DFT results

Crystal; Symmetry; Theory; Remark; Result
Zr3Mn2; #15; r²SCAN; -; "d(log moment)/d(log volume) 1.02; bulk modulus B 81.9 GPa"
Ti3V3Sb2; #155; r²SCAN; -; d(log moment)/d(log volume) 5.22
MoCo4Pt; #216; r²SCAN; -; "d(log moment)/d(log volume) 1.01; bulk modulus B 228 GPa"
Hf3Cr2Ga6; #59; r²SCAN; -; "d(log moment)/d(log volume) 1.27; bulk modulus B 111 GPa"
Pt3CrTe8; #12; r2SCAN+rVV10; -; "d(log moment)/d(log volume) 0.31; bulk modulus B 39.9 GPa"
V3Fe2Ru2; #166; r²SCAN; -; "d(log moment)/d(log volume) 4.17; bulk modulus B 184 GPa"
BaCu4F12; #229; r²SCAN; -; "d(log moment)/d(log volume) 0.18; bulk modulus B 96.4 GPa"
NdFeSi; #129; r²SCAN; 4f moments left out; "d(log moment)/d(log volume) 0.80; bulk modulus B 78.0 GPa"
CuZnCr4S8; #216; r²SCAN; -; "d(log moment)/d(log volume) 0.54; bulk modulus B 95.8 GPa"
Nb2MnFe; #225; r²SCAN; -; "d(log moment)/d(log volume) 2.25; bulk modulus B 208 GPa"
ZrNi9Al2; #123; r²SCAN; -; "d(log moment)/d(log volume) 1.29; bulk modulus B 196 GPa"
La4SiO2; #63; r²SCAN; -; "d(log moment)/d(log volume) 0.39; bulk modulus B 80.8 GPa"
Sc3Zr3RuBi2; P-62m; r²SCAN; -; "d(log moment)/d(log volume) 2.93; bulk modulus B 85.0 GPa"
Ti6AlSb; Amm2; r²SCAN; -; "d(log moment)/d(log volume) 1.92; bulk modulus B 119 GPa"
Sc8O2N; #164; r²SCAN; -; "d(log moment)/d(log volume) 0.05; bulk modulus B 74.7 GPa"
CoAuGe2; #166; r²SCAN; -; "d(log moment)/d(log volume) 1.59; bulk modulus B 108 GPa"
ScFe4Ga8; I4/mmm; r²SCAN; -; "d(log moment)/d(log volume) 1.44; bulk modulus B 106 GPa"
TiCoCu; #63; r²SCAN; -; "d(log moment)/d(log volume) 3.60; bulk modulus B 158 GPa"
Ti2MoMn; #123; r²SCAN; -; d(log moment)/d(log volume) 1.21
Mn3Pd4Sn; I4/mmm; r²SCAN; -; "d(log moment)/d(log volume) 0.35; bulk modulus B 137 GPa"
Hf2PtAl3; #166; r²SCAN; -; "d(log moment)/d(log volume) 4.07; bulk modulus B 154 GPa"
V3Rh2Pt; #123; r²SCAN; -; "d(log moment)/d(log volume) 8.66; bulk modulus B 229 GPa"
La2ScSnO; #123; r²SCAN; -; "d(log moment)/d(log volume) 13.6; bulk modulus B 68.4 GPa"
Fe3Ni4Zn; #47; r²SCAN; -; d(log moment)/d(log volume) 0.48